First-principles data

Q: What does r²SCAN give for CGa2Ru2Sr2 (space group C2/m)?
A: The ρ × λ (worst axis) is 35.2 ×10⁻¹⁶ Ω m².

Task: estimate the r²SCAN result for Hg2Mg2Rh (space group I4/mmm).
Answer: ρ × λ (worst axis) 14.5 ×10⁻¹⁶ Ω m²

Task: estimate the r²SCAN result for ScFe6Sn6 (space group P6/mmm).
Answer: ρ × λ (worst axis) 28.3 ×10⁻¹⁶ Ω m²

Q: What does r²SCAN give for Y3Ag4Zn2 (space group C2/m)?
A: The ρ × λ (worst axis) is 20.1 ×10⁻¹⁶ Ω m².

Task: estimate the r²SCAN result for Pd2SbSn4 (space group R-3m).
Answer: ρ × λ (worst axis) 12.1 ×10⁻¹⁶ Ω m²

Task: estimate the r²SCAN result for InLa2Pd3Zn4 (space group P-4m2).
Answer: ρ × λ (worst axis) 26.9 ×10⁻¹⁶ Ω m²

Task: estimate the r²SCAN result for CoRh9V2 (space group P4/mmm).
Answer: ρ × λ (worst axis) 15.6 ×10⁻¹⁶ Ω m²

Q: What does r2SCAN+rVV10 give for Ag4Te3Se2 (space group C2/m)?
A: The ρ × λ (worst axis) is 137 ×10⁻¹⁶ Ω m².

Task: estimate the r²SCAN result for ScRh2PdB (space group P4/mmm).
Answer: ρ × λ (worst axis) 268 ×10⁻¹⁶ Ω m²

Q: What does r²SCAN give for Al4BaGa2 (space group Cmmm)?
A: The ρ × λ (worst axis) is 26.3 ×10⁻¹⁶ Ω m².

Q: What does r²SCAN give for Ag5Ba12Rh2 (space group C2/m)?
A: The ρ × λ (worst axis) is 62.3 ×10⁻¹⁶ Ω m².

Q: What does r²SCAN give for CaCuPdSr (space group Amm2)?
A: The ρ × λ (worst axis) is 29.0 ×10⁻¹⁶ Ω m².

Task: estimate the r²SCAN result for Au4InMg2Sn (space group R-3m).
Answer: ρ × λ (worst axis) 13.8 ×10⁻¹⁶ Ω m²

Task: estimate the r2SCAN+rVV10 result for AgTe4V (space group C2/m).
Answer: ρ × λ (worst axis) 178 ×10⁻¹⁶ Ω m²

Task: estimate the r2SCAN+rVV10 result for Au2ClCs5H (space group Cmcm).
Answer: ρ × λ (worst axis) 233 ×10⁻¹⁶ Ω m²

Task: estimate the r²SCAN result for O6Pt2Y (space group P-31m).
Answer: ρ × λ (worst axis) 49.5 ×10⁻¹⁶ Ω m² and spin polarization of the current -95 %